Mg3HfPd12 (P4/mmm) by r²SCAN -> E above hull 10 meV atom⁻¹, cohesive energy 4.37 eV/atom, D(E_F) 0.82 per eV per atom, unenhanced Sommerfeld coefficient γ 31.0 mJ/(mol K²), D_calc 10.32 g cm⁻³, spin-orbit-corrected formation energy per atom -0.572 eV/atom
D03 YMg3 by r²SCAN -> E above hull 0.0 meV atom⁻¹, cohesive energy 2.41 eV/atom, D(E_F) 0.45 per eV per atom, unenhanced Sommerfeld coefficient γ 4.20 mJ/(mol K²), D_calc 2.75 g cm⁻³
La2NiCuC (P4/mmm) by r²SCAN -> E above hull 58 meV atom⁻¹, cohesive energy 5.01 eV/atom, D(E_F) 0.83 per eV per atom, unenhanced Sommerfeld coefficient γ 9.75 mJ/(mol K²), D_calc 6.66 g cm⁻³
Sc2Ni2Ga3 (C2/m) by r²SCAN -> E above hull 50 meV atom⁻¹, cohesive energy 4.33 eV/atom, D(E_F) 0.72 per eV per atom, unenhanced Sommerfeld coefficient γ 11.90 mJ/(mol K²), D_calc 6.37 g cm⁻³
Pt2Te3 (R-3m) by r²SCAN+rVV10 -> E above hull 0.0 meV atom⁻¹, cohesive energy 4.37 eV/atom, D(E_F) 0.26 per eV per atom, unenhanced Sommerfeld coefficient γ 3.05 mJ/(mol K²), D_calc 10.7 g cm⁻³, spin-orbit-corrected formation energy per atom -0.388 eV/atom
CoTa2Se6 (P-1) by r²SCAN+rVV10 -> E above hull 58 meV atom⁻¹, cohesive energy 4.91 eV/atom, D(E_F) 0.18 per eV per atom, unenhanced Sommerfeld coefficient γ 3.78 mJ/(mol K²), D_calc 7.52 g cm⁻³, spin-orbit-corrected formation energy per atom -0.699 eV/atom
CaCu2As2 (P4/nmm) by r²SCAN -> E above hull 9 meV atom⁻¹, cohesive energy 3.70 eV/atom, D(E_F) 0.29 per eV per atom, unenhanced Sommerfeld coefficient γ 3.35 mJ/(mol K²), D_calc 5.99 g cm⁻³
LaTe2S (Cmcm) by r²SCAN+rVV10 -> E above hull 0.0 meV atom⁻¹, cohesive energy 4.58 eV/atom, D(E_F) 0.16 per eV per atom, unenhanced Sommerfeld coefficient γ 1.48 mJ/(mol K²), D_calc 6.17 g cm⁻³, spin-orbit-corrected formation energy per atom -1.493 eV/atom
Ti4GaC2As (P-6m2) by r²SCAN -> E above hull 43 meV atom⁻¹, cohesive energy 5.88 eV/atom, D(E_F) 0.53 per eV per atom, unenhanced Sommerfeld coefficient γ 9.92 mJ/(mol K²), D_calc 5.55 g cm⁻³
Na3CeV2Se6 (C2/m) by r²SCAN -> E above hull 20 meV atom⁻¹, cohesive energy 4.05 eV/atom, D(E_F) 0.44 per eV per atom, unenhanced Sommerfeld coefficient γ 12.4 mJ/(mol K²), D_calc 4.75 g cm⁻³
Y5PtTe4 (I4/mmm) by r²SCAN+rVV10 -> E above hull 85 meV atom⁻¹, cohesive energy 5.27 eV/atom, D(E_F) 0.45 per eV per atom, unenhanced Sommerfeld coefficient γ 10.6 mJ/(mol K²), D_calc 6.82 g cm⁻³, spin-orbit-corrected formation energy per atom -1.476 eV/atom
CmRe2O8 (Fm-3m) by r²SCAN -> E above hull 46 meV atom⁻¹, cohesive energy 5.92 eV/atom, D(E_F) 0.40 per eV per atom, unenhanced Sommerfeld coefficient γ 1.14 ×10⁻⁴ k_B/K per atom, D_calc 5.54 g cm⁻³, total magnetic moment 6.49 μB per formula unit
Heusler Ir2MnAl by r²SCAN -> E above hull 18 meV atom⁻¹, cohesive energy 6.02 eV/atom, D(E_F) 0.44 per eV per atom, unenhanced Sommerfeld coefficient γ 4.20 mJ/(mol K²), D_calc 14.11 g cm⁻³, spin-orbit-corrected formation energy per atom -0.729 eV/atom
AuZn5 (P-62m) by r²SCAN -> E above hull 1 meV atom⁻¹, cohesive energy 1.92 eV/atom, D(E_F) 0.15 per eV per atom, unenhanced Sommerfeld coefficient γ 2.10 mJ/(mol K²), D_calc 9.99 g cm⁻³, spin-orbit-corrected formation energy per atom -0.127 eV/atom
CrNiIr2 (P4/mmm) by r²SCAN -> E above hull 65 meV atom⁻¹, cohesive energy 5.72 eV/atom, D(E_F) 1.28 per eV per atom, unenhanced Sommerfeld coefficient γ 12.04 mJ/(mol K²), D_calc 15.87 g cm⁻³, spin-orbit-corrected formation energy per atom -0.131 eV/atom
TaGe2 (tantalum digermanide) (P6_222) by r²SCAN -> E above hull 26 meV atom⁻¹, cohesive energy 5.44 eV/atom, D(E_F) 0.39 per eV per atom, unenhanced Sommerfeld coefficient γ 2.76 mJ/(mol K²), D_calc 11.26 g cm⁻³, spin-orbit-corrected formation energy per atom -0.196 eV/atom; vs observed: density 11.28 g/cm³ (CrSi2 type, pycnometric)